At the r2SCAN level, monoclinic Hf<sub>3</sub>Zr<sub>2</sub>Sn<sub>2</sub> (No. 12) shows a number of electrons in occupied 5d states per Hf atom of 3.1, a band center ε_5d − E<sub>F</sub> of occupied Hf states of -1.69 eV, a number of electrons in occupied 4d states per Zr atom of 3.1, a band center ε_4d − E<sub>F</sub> of occupied Zr states of -1.62 eV, a number of electrons in occupied 5s states per Sn atom of 1.3 and a band center ε_5s − E<sub>F</sub> of occupied Sn states of -8.17 eV.
According to HSE06 + SOC, an AlSb<sub>0.1875</sub>As<sub>0.8125</sub>/Ga<sub>0.4375</sub>In<sub>0.5625</sub>P heterostructure grown on GaP<sub>0.5625</sub>Sb<sub>0.4375</sub>(001) has a conduction band lineup (Ga0.4375In0.5625P measured from AlSb0.1875As0.8125) of -0.118 eV, a valence band lineup (AlSb0.1875As0.8125 measured from Ga0.4375In0.5625P) of 0.199 eV, a computed band gap E<sub>g</sub> of AlSb0.1875As0.8125 of 1.648 eV and a computed band gap E<sub>g</sub> of Ga0.4375In0.5625P of 1.729 eV.
At the r2SCAN with HSE06 band edges level, an oxygen vacancy in BaNiO2 (Cmcm) (in the growth that favours it most) shows a formation energy (charge +1, Fermi level at VBM) of -0.05 eV, a formation energy (charge 0, Fermi level at VBM) of 1.20 eV and a formation energy (charge -1, Fermi level at VBM) of 3.12 eV.
According to r2SCAN+rVV10, orthorhombic Sn<sub>4</sub>As<sub>3</sub>Se (No. 65) has a d<sub>NN</sub>(Sn–As) of 2.83 angstrom and a d<sub>NN</sub>(Sn–Se) of 2.93 angstrom.
According to r2SCAN+U, triclinic CsCuInP<sub>6</sub>O<sub>18</sub> (No. 2) has an atomic volume of 14.7 Å^3/atom.
According to WC, Na4BaAs2 (R-3m) has a second-order elastic constant C<sub>13</sub> of 13.29 GPa, a second-order elastic constant C<sub>33</sub> of 44.14 GPa, a second-order elastic constant C<sub>44</sub> of 15.28 GPa, a Poisson's ratio ν<sub>H</sub> in the Hill approximation of 0.239, a polycrystalline longitudinal elastic wave velocity v<sub>l</sub> of 3.900 km s⁻¹ and a polycrystalline transverse sound velocity of 2.284 km s⁻¹.
According to r2SCAN, rhombohedral Y<sub>4</sub>RhPd<sub>2</sub> (No. 166) has a CIELAB lightness L* of 74, an a* of 3, a yellowness (b*) of 7 and a CIE 1976 a,b chroma of 8.
According to HSE06, monoclinic NiCo<sub>3</sub>O<sub>8</sub> (No. 12) has a highest Co on-site moment magnitude within atom-centered spheres of 1.05 Bohr magnetons.
At the r2SCAN+rVV10 with HSE06 band edges level, the cubic hafnium oxide (111)/cubic zirconia(111) interface shows a valence band lineup (HfO<sub>2</sub> measured from ZrO<sub>2</sub>) of 0.283 eV and a conduction band lineup (HfO<sub>2</sub> measured from ZrO<sub>2</sub>) of 0.720 eV.
According to r2SCAN, cubic In<sub>3</sub>Sb<sub>5</sub>O<sub>12</sub> (No. 217) has an E<sub>hull</sub> of 6 meV atom⁻¹, a cohesive energy (E<sub>coh</sub>) of 4.27 eV per atom, a mass per unit volume of 6.42 g/cm^3 and a DFT+SOC formation energy of -1.556 eV per atom.
According to r2SCAN, tetragonal Pt<sub>7</sub>InSb<sub>2</sub> (No. 139) has a plasma frequency of 4.99 eV, a √⟨v_F²⟩ of 7.77 ×10⁵ m/s, a figure of merit ρ<sub>0λ</sub> of 16.3 ×10⁻¹⁶ Ω m², a lowest free-carrier plasma energy of 4.70 eV, a maximum plasma energy ħω_p of 5.54 eV and a best-axis ρλ of 13.8 ×10⁻¹⁶ Ω m².
At the r2SCAN level, hexagonal BaY<sub>2</sub>Si<sub>6</sub> (No. 191) shows a density of states at the Fermi energy of 0.48 per eV per atom.